DFT results

Cs₂KMnF₆ (space group I4/mmm) by DFT-PBE -> formation energy per atom -2.72 eV/atom